First-principles data

We ran r2SCAN+U+rVV10 on Cl6Cu2KSr (P-1) and found that its unit cell volume is 289.7 Å³ and its number of formula units Z is 1.